{"formula": "Cu4TiTe4", "sg": "I-42m", "xc": "r²SCAN+SOC", "remark": "The undoped crystal's own electrons and holes change the coefficient by 10 μV/K or more up to 10¹⁹ per cm³ at 900 K, and the second set's often at heavier doping and lower temperature too. Those values hang on the gap, and on giving electrons and holes the same relaxation time. r2SCAN usually makes a gap too narrow. HSE06 gives these bands a gap of 1.47 eV", "undoped conductivity over relaxation time (600 K) [×10¹⁸ per Ω m s]": 0.00065, "undoped conductivity over relaxation time (900 K) [×10¹⁸ per Ω m s]": 0.030}
{"formula": "Ag2P4Sr", "sg": "I4/mmm, No. 139", "xc": "DFT-LDA", "remark": "doubtful: it includes the strain energy of another functional's geometry", "energy of formation [eV/atom]": -0.23}